Computed values

SbTe4 (#11) / r2SCAN, from the Fermi surface / mean intraband plasma frequency at the r2SCAN level 5.43 eV